We ran r2SCAN on CaP5 (calcium phosphide) (space group P21/m, no. 11) and found that its resistivity–mean free path product along the worst axis is 158 ×10⁻¹⁶ Ω m².